compound, system, functional, height between the outermost atoms [Å], mean outward shift of the defect site's first shell of neighbours [Å], largest shift of a host atom [Å]
GeSe, "neutral Ge vacancy (VGe) in a sheet, supercell of 36 atoms", PBE, 2.789, 0.160, 0.221